Calculated properties

- K4LaCe3S8 (space group R-3m): r2SCAN+rVV10 shifted to the HSE06 gap direct-transition absorption onset at α = 1 × 10⁴ cm⁻¹ 3.02 eV, calculated absorption onset energy minus bandgap 0.03 eV, direct-transition absorption onset at α = 10 × 10⁴ cm⁻¹ 5.41 eV, direct absorption coefficient at 589 nm 0.00 per μm, theoretical maximum power conversion efficiency of a 0.5 μm thick solar cell from direct absorption 3.8 %
- bixbyite In₂O₃ (space group Ia3̄, cubic), complex of tungsten incorporated on the indium sublattice and hydrogen at an interstitial site: HSE06 net magnetic moment of the defect with charge +4 0 μB, net magnetic moment of the defect with charge +3 1 μB
- Hf₄PN₃ (space group P6₃/mmc, hexagonal): HSE06 calculated energy gap including spin-orbit interaction 0.00 eV
- AgPt₃O₆ (space group Cmmm, orthorhombic): HSE06 calculated bandgap 0.0 eV
- SrNiAlGe2 (space group I4mm): AM05 atomic volume 19 Å³ per atom
- Y₂Pt₃ZnGe₄ (space group P4̄m2, tetragonal): r2SCAN atomic volume 18 Å³ per atom
- Cr2Mn3In (space group P4/mmm): HSE06 near-Fermi-level density of states (DOS, window half-width ≈ 0.4 eV) 0.310 states/eV per atom
- CaLu₂Te₄ (space group P2/m, monoclinic): r2SCAN+rVV10 formation enthalpy -1.6 eV/atom
- Sr₂CaAs₂ (space group Ibam, orthorhombic): r2SCAN + spin-orbit coupling spin splitting ΔEVB 0.00 meV, valence-band spin-splitting constant 0.00 eV Å, spin splitting ΔCB 0.00 meV, coefficient α of the linear-in-k spin splitting in the conduction band 0.00 eV Å
- Li₅Si (space group P6̄2m, hexagonal): r2SCAN formation enthalpy -0.2 eV/atom
- HAsO₃ (space group P1̄, triclinic), (101̄) slab: r2SCAN+rVV10 valence band maximum below the vacuum level 8.0 eV
- MnPd₁₄Sb (space group P4/mmm, tetragonal): r2SCAN modulus of rigidity 45 GPa, Young's modulus 124 GPa
- Rb₃(SeO₄)₂ (space group C2, monoclinic): HSE06 largest magnitude of the magnetisation integrated over one O-centred atomic sphere 0.39 μB
- Hf2TiRuN4 (space group P2/m): HSE03 near-Fermi-level density of states (DOS, window half-width ≈ 0.2 eV) 0.458 states/eV per atom
- AgCuSn (space group Amm2, orthorhombic): r2SCAN+SOC formation enthalpy 0.2 eV/atom
- Sr₂ZnBiP (space group P2₁/m, monoclinic), oxygen incorporated on the bismuth sublattice, in the growth that favours it most: r2SCAN+rVV10 with HSE06 band edges defect formation energy at mid-gap 2.95 eV
- Rh₂NiGa₃ (space group P4/mmm, tetragonal), aluminum incorporated on the gallium sublattice (14-fold site), 1 in 12: LDA (remark: doubtful: it includes the strain energy of another functional's geometry) ΔE_sub -0.7 eV
- Cs₂K₂BeSb₂ (space group R3̄m, rhombohedral): r2SCAN crystal density 3.053 g/cm^3, mean NN distance 3.129 Å, lattice parameter a 6.097 Å, c 30.24 Å, mean first-shell distance at the Sb site 2.274 Å
- RuS4 (space group C2/c): HSE06+D3(BJ) calculated bandgap 0.0 eV
- Ba₂DyReO₆ (space group Fm3̄m, cubic): r2SCAN (remark: With all its spins parallel, the crystal lies 9.5 meV per spin above this order in r2SCAN, which is far more than in the model. So its spins don't follow the model, and none of these values can be relied on) mean Re spin moment together with the spin it induces in its surroundings 1.85 μB
- TiPtZnIn (space group F-43m): BEEF-vdW lowest zone-center optical phonon frequency (negative if imaginary) 94.65 1/cm
- Sc₂GeO₂ (space group I4/mmm, tetragonal): AM05 near-Fermi-level density of states (DOS, window half-width ≈ 0.2 eV) 0.278 states/eV per atom
- TaFe7C (space group Cmmm): r2SCAN atomic volume 12 Å³ per atom
- BaGe2O5 (space group Cmce), Er on Ba's site, in the growth that favours it most: r2SCAN with HSE06 band edges (remark: further charges may be stable) E_form at the VBM (q = +1) -1.27 eV, E_form at the VBM (q = -1) 6.68 eV
- Sr₃Pd₂Bi₃ (space group Cmcm, orthorhombic): r2SCAN+rVV10 NN Pd–Bi separation 2.78 Å, NN Sr–Bi separation 3.36 Å, NN Sr–Pd separation 3.38 Å
- RhCoP (space group P4/nmm, tetragonal): HSE06 (remark: without LO-TO splitting) highest-frequency Γ mode without LO–TO splitting 494 1/cm
- NaScB₂O₅ (space group P2₁/c, monoclinic): r2SCAN second-order elastic constant C44 30.4 GPa, second-order elastic constant C55 34.3 GPa, second-order elastic constant C66 74.1 GPa, second-order elastic constant C15 25.0 GPa, second-order elastic constant C25 2.0 GPa, second-order elastic constant C35 1.4 GPa
- FeV₂O₄ (space group I4₁/a, tetragonal): r2SCAN+U energy above the hull (EAH) 0.0 meV per atom, crystal density 4.83 g/cm^3; vs observed: FeV2O4 (spinel, Fd-3m): density = 4.86 g/cm³ (X-ray density)
- Cd₃Te₂Se (space group Cc, monoclinic), fluorine incorporated on the tellurium sublattice, site 4a at 0.38 0.25 0.64, in the growth that favours it most: r2SCAN+rVV10 with HSE06 band edges E_form at the VBM (q = +1) 0.38 eV, E_form at the VBM (q = -1) 2.86 eV
- ordered Mg₀.₅Cd₀.₅Te (space group R3m, rhombohedral), lithium incorporated on the magnesium sublattice, in the growth that favours it most: r2SCAN+rVV10 with HSE06 band edges defect formation energy at mid-gap 0.20 eV
- HfNi₇As₂ (space group I4/mmm, tetragonal): r2SCAN ħω_p (intraband, unscreened) 3.38 eV, lowest unscreened intraband plasma energy over electric-field directions 2.94 eV, lowest plasmon energy 17.58 eV, plasmonic quality factor −ε1/ε2 at 633 nm 0.20, fraction of incident sunlight absorbed by an opaque specimen 41 %, daylight transmittance of a 10 nm film 20 %
- ZnSe, vacancy on the zinc sublattice: HSE06 (remark: the host may rearrange around v_Zn(+1); shallow levels aren't counted) most positive stable charge state 1 e